LaMg6Cu2 in P4/mmm, no. 123; r²SCAN; V/N 22 Å3/atom
NiPt5Sb in P4/mmm, no. 123; r²SCAN; orbital-resolved DOS at EF for Ni 3d (eV⁻¹ per Ni atom) 0.94; orbital-resolved DOS at EF for Pt 5d (eV⁻¹ per Pt atom) 0.50; orbital-resolved DOS at EF for Sb 5s (eV⁻¹ per Sb atom) 0.049; orbital-resolved DOS at EF for Sb 5p (eV⁻¹ per Sb atom) 0.26
MgZn3 in Pm-3m, no. 221; PBEsol; mass density 5.89 g/cm³; E_hull (compound itself excluded from the hull) 85 meV per atom; Fermi-level density of states 0.31 per eV per atom
Sr2RhTaO6 in I4/m, no. 87, point defect Rh_Ta, in the growth that favours it most; r²SCAN with HSE06 band edges (remark: further charges may be stable); formation energy at the VBM for charge state -2 3.06 eV